DFT results

We ran DFT-r2SCAN on double perovskite NaLa₂OsO₆ and found that its S_vib(50 K) is 19 J/(mol K), its S_vib(100 K) is 64 J/(mol K), its S_vib(200 K) is 154 J/(mol K), its S_vib(298 K) is 228 J/(mol K), its S_vib(600 K) is 382 J/(mol K) and its S_vib(1000 K) is 505 J/(mol K).
We ran DFT-r2SCAN on α-LiNH₂ and found that its S_vib(50 K) is 2.0 J/(mol K), its S_vib(100 K) is 9.2 J/(mol K), its S_vib(200 K) is 30.0 J/(mol K), its S_vib(298 K) is 49.6 J/(mol K), its S_vib(600 K) is 94.8 J/(mol K) and its S_vib(1000 K) is 133.6 J/(mol K).
We ran r2SCAN+rVV10 on CaIn2Te4 (I422) and found that its S_vib(50 K) is 70.0 J/(mol K), its S_vib(100 K) is 154.7 J/(mol K), its S_vib(200 K) is 263.9 J/(mol K), its S_vib(298 K) is 331.1 J/(mol K), its S_vib(600 K) is 451.5 J/(mol K) and its S_vib(1000 K) is 540.4 J/(mol K).
When InAl2CrS6 (C2/c) is calculated with DFT-r2SCAN, the S_vib(50 K) is 20 J/(mol K), the S_vib(100 K) is 71 J/(mol K), the S_vib(200 K) is 175 J/(mol K), the S_vib(298 K) is 256 J/(mol K), the S_vib(600 K) is 417 J/(mol K) and the S_vib(1000 K) is 542 J/(mol K).
We ran r2SCAN+rVV10 on CuC₂NH₂Br (P1̄, No. 2) and found that its S_vib(50 K) is 23.8 J/(mol K), its S_vib(100 K) is 56.0 J/(mol K), its S_vib(200 K) is 102.9 J/(mol K), its S_vib(298 K) is 136.5 J/(mol K), its S_vib(600 K) is 211.4 J/(mol K) and its S_vib(1000 K) is 281.4 J/(mol K).
When cubic La2O3 (Ia-3) is calculated with DFT-r2SCAN, the S_vib(50 K) is 9.5 J/(mol K), the S_vib(100 K) is 35.0 J/(mol K), the S_vib(200 K) is 86.5 J/(mol K), the S_vib(298 K) is 127.0 J/(mol K), the S_vib(600 K) is 207.5 J/(mol K) and the S_vib(1000 K) is 270.0 J/(mol K). In experiments on La2O3 (phase not stated), the standard entropy is 30.43 cal/(mol K) (298.15 K, measured from 5 K, estimated entropy below, cryogenic calorimetry).
When Sc₃SnB (Pm3̄m, No. 221) is calculated with DFT-r2SCAN, the S_vib(50 K) is 11.0 J/(mol K), the S_vib(100 K) is 41.5 J/(mol K), the S_vib(200 K) is 96.5 J/(mol K), the S_vib(298 K) is 137.5 J/(mol K), the S_vib(600 K) is 217.5 J/(mol K) and the S_vib(1000 K) is 280.0 J/(mol K).
We ran r2SCAN+U on CuNi₂TeO₆ (P1, No. 1) and found that its S_vib(50 K) is 8 J/(mol K), its S_vib(100 K) is 38 J/(mol K), its S_vib(200 K) is 113 J/(mol K), its S_vib(298 K) is 180 J/(mol K), its S_vib(600 K) is 330 J/(mol K) and its S_vib(1000 K) is 451 J/(mol K).
We ran r2SCAN+U on Mn(SO2)2(AsF6)2 (Fdd2) and found that its S_vib(50 K) is 105 J/(mol K), its S_vib(100 K) is 227 J/(mol K), its S_vib(200 K) is 420 J/(mol K), its S_vib(298 K) is 567 J/(mol K), its S_vib(600 K) is 878 J/(mol K) and its S_vib(1000 K) is 1130 J/(mol K).
When Na₅Tb₄Si₄O₁₆F (I4̄, No. 82) is calculated with DFT-r2SCAN, the S_vib(50 K) is 39 J/(mol K), the S_vib(100 K) is 159 J/(mol K), the S_vib(200 K) is 408 J/(mol K), the S_vib(298 K) is 609 J/(mol K), the S_vib(600 K) is 1044 J/(mol K) and the S_vib(1000 K) is 1404 J/(mol K).
We ran DFT-r2SCAN on LiNb₃O₈ (Cm, No. 8) and found that its S_vib(50 K) is 16 J/(mol K), its S_vib(100 K) is 58 J/(mol K), its S_vib(200 K) is 152 J/(mol K), its S_vib(298 K) is 234 J/(mol K), its S_vib(600 K) is 410 J/(mol K) and its S_vib(1000 K) is 556 J/(mol K).
We ran r2SCAN+U on columbite MnNb₂O₆ and found that its S_vib(50 K) is 8.1 J/(mol K), its S_vib(100 K) is 36.0 J/(mol K), its S_vib(200 K) is 106.2 J/(mol K), its S_vib(298 K) is 167.4 J/(mol K), its S_vib(600 K) is 300.6 J/(mol K) and its S_vib(1000 K) is 409.5 J/(mol K).
When Ba₄ZrRu₃O₁₂ (R3̄m, No. 166) is calculated with DFT-r2SCAN, the S_vib(50 K) is 46 J/(mol K), the S_vib(100 K) is 142 J/(mol K), the S_vib(200 K) is 328 J/(mol K), the S_vib(298 K) is 476 J/(mol K), the S_vib(600 K) is 788 J/(mol K) and the S_vib(1000 K) is 1034 J/(mol K).
When Ni₂PdF₆ (P3̄1m, No. 162) is calculated with r2SCAN+U, the S_vib(50 K) is 12.6 J/(mol K), the S_vib(100 K) is 50.4 J/(mol K), the S_vib(200 K) is 136.8 J/(mol K), the S_vib(298 K) is 207.0 J/(mol K), the S_vib(600 K) is 350.1 J/(mol K) and the S_vib(1000 K) is 461.7 J/(mol K).
When CaSn2O5 (Cmcm) is calculated with DFT-r2SCAN, the S_vib(50 K) is 9.6 J/(mol K), the S_vib(100 K) is 36.8 J/(mol K), the S_vib(200 K) is 100.0 J/(mol K), the S_vib(298 K) is 155.2 J/(mol K), the S_vib(600 K) is 275.2 J/(mol K) and the S_vib(1000 K) is 372.8 J/(mol K).
When C₂H₈Br₃CuNO (P1̄, No. 2) is calculated with r2SCAN+rVV10, the S_vib(50 K) is 51 J/(mol K), the S_vib(100 K) is 120 J/(mol K), the S_vib(200 K) is 221 J/(mol K), the S_vib(298 K) is 293 J/(mol K), the S_vib(600 K) is 448 J/(mol K) and the S_vib(1000 K) is 594 J/(mol K).
We ran r2SCAN+U on YMnGaO₅ (Pbam, No. 55) and found that its S_vib(50 K) is 4.0 J/(mol K), its S_vib(100 K) is 23.2 J/(mol K), its S_vib(200 K) is 77.6 J/(mol K), its S_vib(298 K) is 128.8 J/(mol K), its S_vib(600 K) is 245.6 J/(mol K) and its S_vib(1000 K) is 342.4 J/(mol K).
We ran r2SCAN+U on SrFeTeO₆ (C2, No. 5) and found that its S_vib(50 K) is 13.5 J/(mol K), its S_vib(100 K) is 46.8 J/(mol K), its S_vib(200 K) is 116.1 J/(mol K), its S_vib(298 K) is 176.4 J/(mol K), its S_vib(600 K) is 309.6 J/(mol K) and its S_vib(1000 K) is 418.5 J/(mol K).
We ran DFT-r2SCAN on CdGeO₃ perovskite and found that its S_vib(50 K) is 5.5 J/(mol K), its S_vib(100 K) is 23.0 J/(mol K), its S_vib(200 K) is 63.5 J/(mol K), its S_vib(298 K) is 98.5 J/(mol K), its S_vib(600 K) is 174.0 J/(mol K) and its S_vib(1000 K) is 235.0 J/(mol K).
We ran DFT-r2SCAN on FeAl2B2 (P4/mbm) and found that its S_vib(50 K) is 1.0 J/(mol K), its S_vib(100 K) is 10.0 J/(mol K), its S_vib(200 K) is 41.5 J/(mol K), its S_vib(298 K) is 73.0 J/(mol K), its S_vib(600 K) is 145.5 J/(mol K) and its S_vib(1000 K) is 206.0 J/(mol K).
When Sr2MnZrS5 (Cmc21) is calculated with DFT-r2SCAN, the S_vib(50 K) is 32.4 J/(mol K), the S_vib(100 K) is 98.1 J/(mol K), the S_vib(200 K) is 211.5 J/(mol K), the S_vib(298 K) is 291.6 J/(mol K), the S_vib(600 K) is 441.9 J/(mol K) and the S_vib(1000 K) is 555.3 J/(mol K).
When SnCl₂·2H₂O (P2₁/c, No. 14) is calculated with r2SCAN+rVV10, the S_vib(50 K) is 27.0 J/(mol K), the S_vib(100 K) is 70.2 J/(mol K), the S_vib(200 K) is 138.6 J/(mol K), the S_vib(298 K) is 189.0 J/(mol K), the S_vib(600 K) is 294.3 J/(mol K) and the S_vib(1000 K) is 384.3 J/(mol K).
We ran r2SCAN+U+rVV10 on MnC₄H₄O₄·4H₂O (P1̄, No. 2) and found that its S_vib(50 K) is 28 J/(mol K), its S_vib(100 K) is 90 J/(mol K), its S_vib(200 K) is 205 J/(mol K), its S_vib(298 K) is 302 J/(mol K), its S_vib(600 K) is 542 J/(mol K) and its S_vib(1000 K) is 770 J/(mol K).
When AgRhF₆ (P2₁/c, No. 14) is calculated with DFT-r2SCAN, the S_vib(50 K) is 26.4 J/(mol K), the S_vib(100 K) is 71.2 J/(mol K), the S_vib(200 K) is 150.4 J/(mol K), the S_vib(298 K) is 212.0 J/(mol K), the S_vib(600 K) is 338.4 J/(mol K) and the S_vib(1000 K) is 436.8 J/(mol K).